First-principles data

V6IrAs (vanadium iridium arsenide) in Pm-3, No. 200 / r2SCAN / formation enthalpy: -0.49 eV atom⁻¹
NiCu7 intermetallic in Fm-3m, No. 225, pair of Cu_Ni and Ni_Cu antisite defects, charge: 0 / r2SCAN / E_f (close antisite pair): 0.05 eV